Computed values

- double perovskite Cl$_{6}$Cs$_{2}$LiLu: GW (G0W0@r2SCAN) calculated E$_{g}$ 8.53 eV
- Hf3Mn2In3 (P-62m): DFT-r2SCAN μ_0M_s 0.36 T, spin polarization at the Fermi level -20 %
- Cl$_{3}$Cs$_{2}$IPt (#38): r2SCAN+rVV10 Bader partial charge averaged over Cs sites 0.86 e, Bader partial charge averaged over Pt sites 0.40 e, Bader partial charge averaged over I sites -0.34 e, Bader partial charge averaged over Cl sites -0.59 e
- HgInNi$_{2}$ (#225), spin-orbit: if heavy: Eliashberg theory (on r2SCAN's linear response, with PBEsol's spin-orbit correction) superconducting critical temperature T$_{c}$ (isotropic Migdal–Eliashberg, r2SCAN, with any spin–orbit coupling correction) 0.0 K, r2SCAN superconducting critical temperature from the anisotropic Eliashberg equations with any spin–orbit coupling (SOC) correction applied 0.2 K, r2SCAN e-ph coupling parameter λ (incl. SOC correction, if any) 0.37, Allen-Dynes logarithmic average frequency ω$_{ln}$ (r2SCAN, any SOC correction included) 8.3 meV, r2SCAN electronic specific heat coefficient γ, including any spin-orbit correction 6.67 mJ/(mol K²), λ × mean-squared phonon energy from r2SCAN (SOC correction included, if any) 51 meV²
- NbTaTe (#99): rVV10 lowest optical phonon frequency at Γ (imaginary shown as negative) 31.99 cm-1
- La2Mn2O3Se2 (I4/mmm): r2SCAN shifted to the HSE06 gap refractive index in the long-wavelength limit 2.36, optical permittivity ε$_{opt}$ 5.58, refractive index at 589 nm 2.47, zero-frequency electronic birefringence Δn(0) 0.079, Δn(589 nm) 0.108, optical absorption edge at 1 μm⁻¹ (direct transitions only) 3.12 eV
- silver aluminium sulfide (#160): DFT-r2SCAN directionally averaged hole effective mass (harmonic mean) 0.657 mₑ, median optical transition energy E$_{med}$ 6.344 eV
- Cu$_{2}$Ga$_{2}$Ni$_{3}$ (#12): DFT-r2SCAN Im ε$_{inter}$ at ħω = 3 eV 9.2, Im ε$_{inter}$ at ħω = 5 eV 8.8
- beta-PbO2 (P42/mnm), at 600 K: DFT-r2SCAN 3rd-order/2nd-order force ratio in percent for thermal displacements with classical statistics 23, four-phonon percentage of the total scattering rate of heat-carrying phonons 18, percentage of lattice thermal conductivity from wave-like tunnelling 6
- NbSbTa$_{2}$ (#131): DFT-r2SCAN real relative permittivity (n² − k²) at 633 nm 5.8, ε$_{2}$ at 633 nm 25
- AgMg$_{2}$Ni (#225), (110)-oriented surface, 8.9 Å thick film: DFT-PBEsol work function 3.99 eV
- GeNa$_{2}$Te$_{4}$U (#10): r2SCAN+rVV10 shifted to the HSE06 gap calculated absorption onset relative to the band gap 0.41 eV, optical absorption edge at 10 μm⁻¹ (direct transitions only) 2.09 eV, optical absorption coefficient for vertical transitions at a wavelength of 589 nm 10 per μm, theoretical maximum power conversion efficiency of a 0.5 μm thick solar cell from direct absorption 22.2 %
- Ga$_{4}$Ir$_{3}$RhY$_{2}$ (#115): DFT-r2SCAN orbital-resolved DOS at E$_{F}$ for Y 4d (eV⁻¹ per Y atom) 0.52, orbital-resolved DOS at E$_{F}$ for Rh 4d (eV⁻¹ per Rh atom) 0.24, orbital-resolved DOS at E$_{F}$ for Ir 5d (eV⁻¹ per Ir atom) 0.40, orbital-resolved DOS at E$_{F}$ for Ga 4s (eV⁻¹ per Ga atom) 0.048, orbital-resolved DOS at E$_{F}$ for Ga 4p (eV⁻¹ per Ga atom) 0.33
- MgY$_{3}$Zn$_{4}$ (#166): DFT-r2SCAN DOS at the Fermi level 0.53 per eV per atom
- NaCl-type terbium phosphide: DFT-r2SCAN plasma frequency 2.02 eV, root-mean-square Fermi velocity 6.65 ×10⁵ m/s, product of electrical resistivity ρ and carrier mean free path λ 82.1 ×10⁻¹⁶ Ω m²
- molybdenum ditelluride (#187), free-standing 2D crystal, 4-layer-thick film: rVV10 energy of cleavage 0.43 J/m²